Simulation summary

Ba3CrZr2O9 (C2/m, #12); r2SCAN+U; isochoric specific heat capacity (298 K): 0.389 kJ/(kg K)
InSbSe (Cm, #8); r2SCAN+rVV10; isochoric specific heat capacity (298 K): 0.229 kJ/(kg K)
SrGa2O4 (strontium gallate) (P21/c, #14); DFT (r2SCAN); isochoric specific heat capacity (298 K): 0.462 kJ/(kg K)
Bi2WO4(TeO3)2 (C2/c, #15); r2SCAN+rVV10; isochoric specific heat capacity (298 K): 0.289 kJ/(kg K)
Cs3SiF7 (P4/mbm, #127); DFT (r2SCAN); isochoric specific heat capacity (298 K): 0.409 kJ/(kg K)
CaHBr (P4/nmm); r2SCAN+rVV10; isochoric specific heat capacity (298 K): 0.441 kJ/(kg K)
Ca2MgS3 (P-3m1); DFT (r2SCAN); isochoric specific heat capacity (298 K): 0.683 kJ/(kg K)
NaMo2(PO4)3 (C2, #5); r2SCAN+U; isochoric specific heat capacity (298 K): 0.596 kJ/(kg K)
NiTeO4 (Imma, #74); r2SCAN+U; isochoric specific heat capacity (298 K): 0.439 kJ/(kg K)
AgGaS2 (silver gallium disulfide) (Pna21, #33); DFT (r2SCAN); isochoric specific heat capacity (298 K): 0.376 kJ/(kg K)
CuSb2F12 (copper(II) hexafluoroantimonate) (P-1, #2); r2SCAN+rVV10; isochoric specific heat capacity (298 K): 0.564 kJ/(kg K)
KFe(SO4)2·H2O (P21/m); r2SCAN+U; isochoric specific heat capacity (298 K): 0.762 kJ/(kg K)
Np(P2S6)2 (I41/a, #88); DFT (r2SCAN); isochoric specific heat capacity (298 K): 0.477 kJ/(kg K)
RbAuBr4 (P21/c); r2SCAN+rVV10; isochoric specific heat capacity (298 K): 0.241 kJ/(kg K)
TlAgZnF6 (P-31c, #163); DFT (r2SCAN); isochoric specific heat capacity (298 K): 0.408 kJ/(kg K)
NiSiO3 (C2/c); r2SCAN+U; isochoric specific heat capacity (298 K): 0.616 kJ/(kg K)
AlSnO3 (P-31m, #162); DFT (r2SCAN); isochoric specific heat capacity (298 K): 0.453 kJ/(kg K)
Ba6Te2Se3S (C2/m, #12); r2SCAN+rVV10; isochoric specific heat capacity (298 K): 0.218 kJ/(kg K)